Calculations on Ba2CrWO6 in I4/mmm with r²SCAN yield a unit cell volume (20 atoms) of 274.2 Å³ and a volume per atom of 13.71 Å³.